Computed values

Formula; Symmetry; Theory; one-dimensional rms displacement of Na atoms at 298 K [Å]; one-dimensional rms displacement of Te atoms at 298 K [Å]; one-dimensional rms displacement of O atoms at 298 K [Å]
Na2Te2O7; Imma; r2SCAN; 0.125; 0.056; 0.091